DFT results

Compound	Symmetry	Method	Result
BaIr4In2Ge4	I-42m	r²SCAN	electron mass (in the ab plane) 0.59 m_e; electron mass (along c) 5.8 m_e
LiAlI4	I-4	r²SCAN+rVV10	electron mass (in the ab plane) 0.92 m_e; electron mass (along c) 0.90 m_e
ordered W0.75Mo0.25Te0.5Se1.5	P-6m2	r²SCAN+rVV10	electron mass (in the ab plane) 0.51 m_e
Ba3Pb2MgO6	P-3m1	r²SCAN	electron mass (in the ab plane) 0.43 m_e; electron mass (along c) 0.71 m_e
BaNd2CoO5	Immm	r²SCAN+U	electron mass (along c) 0.60 m_e; electron mass (along b) 0.92 m_e; electron mass (along a) 1.6 m_e
Sr2NiRhO6	P21/c	r²SCAN+U	electron mass (at 4° from a) 1.9 m_e; electron mass (at 4° from the normal to the ab plane) 2.9 m_e
NaMnFe2(PO4)3	C2/c	r²SCAN+U	electron mass (along b) 8.4 m_e; electron mass (along c) 32 m_e
Cs2Np2O7	C2/m	r²SCAN	electron mass (along a) 1.9 m_e; electron mass (along b) 3.8 m_e